| compound | space group | case | method | remark | electronic heat capacity coefficient γ [mJ/(mol K²)] |
|---|---|---|---|---|---|
| trigonal CoNiCuSn2 | P3m1, #156 | - | PBEsol+DMFT | - | 8.525 |
| tetragonal HfNi4S4 | I-42m, #121 | - | PBEsol+DMFT | - | 58.689 |
| trigonal Pd3TeSe5 | P3m1, #156 | - | PBEsol+DMFT | - | 10.674 |
| rhombohedral TiMoRuCo3 | R3m, #160 | - | PBEsol+DMFT | - | 28.632 |
| tetragonal Fe2CoB2 | P4/mbm, #127 | - | PBEsol+DMFT | - | 55.90 |
| tetragonal HfTiSi | P4/nmm, #129 | - | PBEsol+DMFT | - | 7.314 |
| tetragonal MoZn2Al | P4/mmm, #123 | - | PBEsol+DMFT | - | 7.892 |
| cubic CoAg7 | Fm-3m, #225 | - | PBEsol+DMFT | not the ground state | 5.872 |
| tetragonal SrCoSn2Ge | I4mm, #107 | - | PBEsol+DMFT | - | 6.685 |
| Ir3Co | R-3m | (11-20) surface, 5.4 Å film | PBEsol+DMFT | doubtful: the k-mesh, or the interpolation on it, may be too coarse | 42.12 |
| CsCo2P2 | I4/mmm | - | PBEsol+DMFT | - | 5.610 |
| Sc2IrNi | Cmmm | - | PBEsol+DMFT | - | 5.652 |